Calculated properties

[r²SCAN] hexagonal CuSb3Zr5 (space group P6_3/mcm): volume of the unit cell = 374.2 Å³, number of formula units Z = 2
[HSE06] tetragonal FeLaMgO5Sr (space group P4mm): conventional cell volume (Z = 1) = 118.9 Å³
[HSE06] tetragonal CoCrPd2 (space group P4/mmm) (remark: doubtful: it relaxed to a cell whose proportions differ from the given one's by over 8%): volume of the conventional unit cell = 58.97 Å³, number of formula units Z = 1
[r²SCAN] Cs2MgSi4 (space group I222): cell volume V (Z = 2) = 587.9 Å³
[PET-OMAD-S (machine-learned potential)] ZnAl2Se4 (space group C2): unit cell volume (14 atoms) = 329.4 Å³
[rev-vdW-DF2] tetragonal LaMo5 (space group P4/mmm): unit cell volume (Z = 1) = 109.3 Å³
[r²SCAN] Cs2SeF2Br2Cl2 (space group Fmmm): unit cell volume (Z = 4) = 1109 Å³, volume per atom = 30.80 Å³
[r²SCAN] tetragonal AuGa8 (space group I4/mmm): unit cell volume (18 atoms) = 316.6 Å³